DFT results

Formula	Symmetry	Case	Method	Remark	Result
SrCa8As6	R-3	substitutional manganese on the calcium site (Mn_{Ca}), 18f site at (0.0, 0.34, 0.78), most favorable growth conditions for the defect	r2SCAN+rVV10 with HSE06 band edges	further charges may be stable	defect formation energy ΔHD,q (q = -1, EF = EV) 2.46 eV
Au(SeO3)Cl	P-1	oxygen self-interstitial (O_{i}), in equilibrium with the host's decomposition products	r2SCAN+rVV10 with HSE06 band edges	further charges may be stable	defect formation energy ΔHD,q (q = +1, EF = EV) 1.47 eV; defect formation energy ΔHD,q (q = 0, EF = EV) 2.01 eV
zinc-blende BeS	F-43m	O on S's site, in the growth that favours it most	r2SCAN with HSE06 band edges	-	defect formation energy ΔHD,q (q = 0, EF = EV) 1.80 eV; defect formation energy ΔHD,q (q = -1, EF = EV) 6.34 eV
Pr5Si2O8(SeO3)3F	P-1	antisite fluorine on the oxygen sublattice (F_{O}), Wyckoff position 2i (0.35, 0.69, 0.32), at the chemical potential limit that most favours the defect	r2SCAN with HSE06 band edges	further charges may be stable	defect formation energy ΔHD,q (q = +1, EF = EV) -1.48 eV
black elemental phosphorus	-	carbon substitutional (C_{P}), under the most favorable growth conditions for the defect	r2SCAN+rVV10 with HSE06 band edges	-	defect formation energy ΔHD,q (q = 0, EF = EV) 1.89 eV; defect formation energy ΔHD,q (q = -1, EF = EV) 1.91 eV
Y2Se3	Fddd	interstitial Y, in the growth that favours it most	r2SCAN+rVV10 with HSE06 band edges	further charges may be stable	defect formation energy ΔHD,q (q = +3, EF = EV) -5.26 eV; defect formation energy ΔHD,q (q = +2, EF = EV) -3.48 eV; defect formation energy ΔHD,q (q = +1, EF = EV) -1.50 eV; defect formation energy ΔHD,q (q = 0, EF = EV) 0.54 eV
wurtzite cadmium(II) selenide	P63mc	substitutional yttrium on the cadmium site (Y_{Cd}), under the most favorable growth conditions for the defect	r2SCAN+rVV10 with HSE06 band edges	further charges may be stable	defect formation energy ΔHD,q (q = +1, EF = EV) -0.51 eV; defect formation energy ΔHD,q (q = 0, EF = EV) 1.05 eV
BaSi7N10	Pc	barium vacancy (V_{Ba}), under the most favorable growth conditions for the defect	r2SCAN with HSE06 band edges	further charges may be stable	defect formation energy ΔHD,q (q = -1, EF = EV) 6.48 eV; defect formation energy ΔHD,q (q = -2, EF = EV) 8.08 eV